| Formula | Symmetry | Theory | Bandgap temperature coefficient dE_g/dT at 300 K [meV/K] | Zero-point renormalisation (ZPR) of E_g [meV] | Band gap renormalization at 300 K [meV] | Temperature-induced bandgap shift from 0 K to 300 K [meV] | Average electronic contribution to the dielectric constant |
|---|---|---|---|---|---|---|---|
| Ca1 O4 Y2 | Fd3̄m | r²SCAN | -0.60 | -455 | -525 | -70 | 3.50 |